crystal  space group  theory  mean lattice thermal conductivity at 300 K [W/(m K)]  lattice thermal conductivity across the c axis at 300 K [W/(m K)]  lattice thermal conductivity along the c axis at 300 K [W/(m K)]  mean lattice thermal conductivity at 300 K with a single isotope of each element [W/(m K)]
Zn2SnSiAs4  I-4  PET-MAD-S 1.6 (machine-learned potential)  16.51  16.88  15.79  17.13